Computed values

GeSiO4 [I41md, #109] was studied in r2SCAN+rVV10, where its cell volume V (24 atoms) equals 203.9 Å³. Within rigid-ion Morse (force field), BaCa2MgSnSiO8 [P3, #143] is found to have a unit cell volume (Z = 1) of 192.9 Å³ and a volume per atom of 13.78 Å³. Within MS-B86bl, Hf3SnS8 [P2, #3] is found to have a cell volume V of 268.3 Å³ and a number of formula units Z of 1. Within r2SCAN+rVV10, YCu4Zn2 [I4/mmm, #139] is found to have a cell volume V (14 atoms) of 199.4 Å³. Within PBEsol, HfCu3 [P63/mmc, #194] is found to have a unit cell volume (Z = 4) of 224.7 Å³ and a volume per atom of 14.04 Å³. Within r2SCAN+rVV10, BaSiS3 [P212121, #19] is found to have a conventional cell volume (20 atoms) of 497.6 Å³. Ba2LaCu3O7 [Pmmm] was studied in PET-OMAD-S (machine-learned potential), where its cell volume V (Z = 1) equals 176.4 Å³. Nb2C [Pnnm, #58] was studied in optB88-vdW, where its volume of the unit cell (Z = 2) equals 84.22 Å³. Zn2HgO3 [C2/m] was studied in r2SCAN, where its cell volume V (Z = 2) equals 144.3 Å³ and its volume per atom equals 12.02 Å³. Pb4Sn11MoTe16 [I4/mmm, #139] was studied in r2SCAN+rVV10, where its volume of the conventional unit cell equals 2040 Å³ and its number of atoms in the cell equals 64. Sr3Ga2P4 [Pnnm, #58] was studied in r2SCAN, where its unit cell volume (Z = 2) equals 452.5 Å³. Within PBEsol, Rb4TiPtBr12 [P-3m1, #164] is found to have a cell volume V (Z = 1) of 577.4 Å³ and a volume per atom of 32.08 Å³.